| Compound | Symmetry | Functional | Result |
|---|---|---|---|
| tetragonal V₂CrNi₉ | P4/mmm | r2SCAN + spin-orbit coupling | orbital moments (spins along c, V) -0.010 μB; orbital moments (spins along a, V) -0.008 μB |
| monoclinic BaGeS₃ | P2₁/c | r2SCAN | net magnetic moment 0.00 μB per atom |